Calculated properties

vdW-DF3-opt2 predicts that In4Ga2N3As3 [P3m1] has a conventional cell volume of 241.0 Å³, a number of formula units Z of 1 and a volume per atom of 20.08 Å³.